First-principles data

We ran DFT-r2SCAN on gadolinium(III) arsenate (I4₁/amd) (under +1.12% shear between [110] and [001]) and found that its softest optical mode frequency at q = 0 (negative if unstable) is 88.25 cm⁻¹.